Simulation summary

Within GGA-PBE, rock salt scandium(III) nitride (No. 225) (4 GPa) is found to have a N(E) within ~0.2 eV of EF of 0.024 states/eV per atom. InAl2SbAs2 (No. 119) was studied in GGA-PBEsol (remark: doubtful), where its mean electronic dielectric constant ε∞ equals 12.72, its lattice thermal conductivity at room temperature, averaged over x, y and z equals 19.93 W/mK, its lattice thermal conductivity κ⊥ (normal to c) at room temperature equals 22.51 W/mK, its κph ∥ c at room temperature equals 14.75 W/mK, its lattice thermal conductivity (κxx + κyy + κzz)/3 at room temperature with one isotope per element equals 20.06 W/mK and its long-wavelength index of refraction (isotropic average) equals 3.567. hexagonal BaVSe3 (P63/mmc) (+1% biaxial strain in the (0001) plane) was studied in GGA-PBEsol, where its computed energy gap equals 0.00 eV. titanium orthosilicate (TiSiO4) (No. 113) was studied in GGA-PBE, where its mean electronic dielectric constant ε∞ equals 5.890 and its long-wavelength index of refraction (isotropic average) equals 2.427. Within r2SCAN meta-GGA, TiPd7 (No. 225) is found to have an average volume per atom of 14.9 A^3/atom. Within r2SCAN+rVV10, CsRbO (P21/c) is found to have an average volume per atom of 26.2 A^3/atom. Within r2SCAN meta-GGA, ordered GaP0.5As0.5 (No. 31) is found to have a hole eff. mass (directional harmonic avg.) of 0.199 m_e. Within RPBE, ordered CdTe0.5Se0.5 (No. 115) (remark: doubtful: it includes the strain energy of another functional's geometry) is found to have a CdTe–CdSe mixing energy (F-43m endmembers as reference) of 12.88 meV/atom. Within r2SCAN meta-GGA, dinickel silicide (Ni2Si) (No. 36) is found to have a magnetization M of 0.00 μB per atom. Within GGA-PBE, Mg5Be3B12 (P2/m) is found to have a magnetization M of 0.00 μB per atom. Mo (Im-3m) was studied in r2SCAN meta-GGA, where its intrinsic resistivity at 300 K equals 5.4 μΩ-cm. Measurements on Mo (Im-3m) find a resistivity of 5.2 μΩ cm (bcc, 273 K). dilithium chromate (Li2CrO4) (No. 227) was studied in HSE06 hybrid DFT, where its computed smallest direct band-gap energy Eg,dir equals 3.63 eV.